{"formula": "HfOS", "sg": "P213", "case": "temperature: 300, carriers: holes, doping: 19", "xc": "r2SCAN meta-GGA", "ratio of the maximum p-type power factor along the best axis to the worst-axis power factor at the same carrier concentration (AMSET, 300 K)": 1.0, "dimensionless figure of merit at 300 K, optimized over hole concentration, for an assumed phonon thermal conductivity": 0.41, "deformation potential constant for holes [eV]": 2.1, "high-frequency dielectric constant ε_∞ used in the AMSET calculation": 6.6}